Y<sub>2</sub>MgZrO<sub>6</sub> (No. 14) by HSE06 hybrid DFT -> calculated bandgap energy 6.12 eV
Na<sub>2</sub>ZnSiS<sub>4</sub> (No. 82) by HSE06 hybrid DFT -> calculated bandgap energy 4.44 eV
Zr<sub>5</sub>Te<sub>6</sub> (No. 164) by HSE06 hybrid DFT -> calculated bandgap energy 0.00 eV
C<sub>14</sub>H<sub>16</sub>F<sub>3</sub>NO<sub>2</sub> (No. 2) by r2SCAN+rVV10 -> calculated bandgap energy 4.46 eV
Hf4N3O (Cmmm) by r2SCAN+SOC -> calculated bandgap energy 0.00 eV
Cu<sub>2</sub>SiSe<sub>3</sub> (No. 36) by DD-r2SCANH -> calculated bandgap energy 1.59 eV
LiTaIr2 (Fm-3m) by HSE06 hybrid DFT -> calculated bandgap energy 0.00 eV
CdTeO<sub>3</sub> (cadmium tellurite) (No. 61) by HSE06 hybrid DFT -> calculated bandgap energy 3.54 eV; vs measured: CdTeO3 (phase not stated): band gap 3.9 eV (direct)
TlAlCr<sub>2</sub>O<sub>8</sub> (No. 12) by HSE06 hybrid DFT -> calculated bandgap energy 3.51 eV
SrP<sub>4</sub> (No. 14) by WC -> calculated bandgap energy 0.16 eV
LiAcPt<sub>2</sub>Ge<sub>2</sub> (No. 164) by HSE06 hybrid DFT -> calculated bandgap energy 0.00 eV
Sc<sub>2</sub>Co<sub>2</sub>Zn, film, in (100) orientation,, ≈10-Å-thick layer with the outermost Co substituted by Fe, indices in the ordered crystal's lattice basis by HSE06 hybrid DFT -> calculated bandgap energy 0.00 eV
SiC (silicon carbide) (No. 160) by r2SCAN+rVV10 -> calculated bandgap energy 2.32 eV; vs measured: SiC (6H, P63mc): band gap 3.02 eV
K<sub>4</sub>Er<sub>3</sub>ScO<sub>8</sub> (No. 166) by HSE06 hybrid DFT (remark: 4f levels left out) -> calculated bandgap energy 5.50 eV
CsScHf<sub>3</sub>Se<sub>8</sub> (No. 164) by r2SCAN+rVV10 -> calculated bandgap energy 1.09 eV
Bi<sub>2</sub>GeO<sub>5</sub> (No. 36), (001) in-plane biaxial strain of +3% by HSE06 hybrid DFT -> calculated bandgap energy 3.83 eV; vs measured: Bi2GeO5 (orthorhombic, Cmc21): optical gap 3.35 eV (powder, nanostructure, from absorption edge near 370 nm, nanosheet microflowers, UV-vis diffuse reflectance)